First-principles data

r²SCAN gives HfTiSn [P63/mmc] a unit-cell volume of 117.7 Å³, a number of formula units Z of 2 and a volume per atom of 19.61 Å³. r2SCAN+rVV10 predicts that Bi2PdHfO6 [Ima2] has a unit-cell volume (40 atoms) of 590.8 Å³. rev-vdW-DF2 predicts that Ge2Ga2Se5 [P-3m1] has a unit-cell volume of 200.0 Å³ and a number of formula units Z of 1. PET-OMat-S (machine-learned potential) predicts that YMn2Ga4 [I4/mmm] has a unit-cell volume of 223.5 Å³ and a number of atoms in the cell of 14. r2SCAN+rVV10 predicts that TaOF3 [I4/m] has a unit-cell volume (Z = 8) of 532.4 Å³ and a volume per atom of 13.31 Å³. PBEsol gives Cd3ZnTeS3 [Pmm2] a unit-cell volume of 203.0 Å³, a number of formula units Z of 1 and a volume per atom of 25.37 Å³. r2SCAN+rVV10 predicts that K4MgBr6 [R-3c] has a unit-cell volume (hexagonal axes, 66 atoms) of 2088 Å³. r²SCAN predicts that AgMgVO4 [Pnma] has a unit-cell volume (Z = 4) of 335.2 Å³ and a volume per atom of 11.97 Å³. r²SCAN gives Cu5Sn [R32] a unit-cell volume (hexagonal axes, Z = 3) of 237.2 Å³. HSE06 predicts that Na3La3Sn2Se8 [C2] has a unit-cell volume (64 atoms) of 1806 Å³. LDA gives SiSn [Cm] a unit-cell volume (12 atoms) of 306.8 Å³. PBE gives Y2IrHg [Fm-3m] a unit-cell volume of 362.9 Å³, a number of atoms in the cell of 16 and a volume per atom of 22.68 Å³. MACE-MPA-0+D3(BJ) (machine-learned potential) predicts that Sn5PbSiO8 [Imm2] has a unit-cell volume (Z = 2) of 551.3 Å³ and a volume per atom of 18.38 Å³. PET-MAD-S 1.6 (machine-learned potential) predicts that In3AlAs3P [R3m] has a unit-cell volume (hexagonal axes, 24 atoms) of 631.0 Å³. PET-OMat-S (machine-learned potential) predicts that rutile VO2 [P42/mnm] (remark: doubtful: it relaxed to a cell whose proportions differ from the given one's by over 8%) has a unit-cell volume of 61.81 Å³ and a number of atoms in the cell of 6. HISS predicts that Zr3Ti3Ge2P [P-62m] has a unit-cell volume (9 atoms) of 154.8 Å³.